Calculated properties

According to r2SCAN, Zr6SnC in R-3 has a unit cell volume (hexagonal axes) of 504.5 Å³ and a number of atoms in the cell of 24.
At the r2SCAN level, Ca₂ScAuO₆ in Fm3̄m shows a volume of the conventional unit cell of 498.5 Å³ and a number of atoms in the cell of 40.
According to HSE06, CsSn₂As₃ in P4̄m2 has a conventional cell volume (Z = 1) of 192.3 Å³ and a volume per atom of 32.05 Å³.
According to r2SCAN, tetragonal ZrOS in P4/nmm has a cell volume V of 82.68 Å³ and a number of atoms in the cell of 6.
At the r²SCAN+rVV10 level, HfZrMoIr in F4̄3m shows a volume of the conventional unit cell of 280.0 Å³, a number of atoms in the cell of 16 and a volume per atom of 17.50 Å³.
According to r²SCAN+rVV10, ScSb₃Te₆ in P2₁/m has a cell volume of 647.6 Å³ and a number of formula units Z of 2.
According to CHGNet 0.3.0 (machine-learned potential), Y₂Fe₂O₃S₃ in P4̄m2 has a unit-cell volume (10 atoms) of 170.4 Å³.
According to r²SCAN+rVV10, K₃Nd₂SbTe₆ in C2/m has a conventional cell volume (Z = 2) of 873.1 Å³.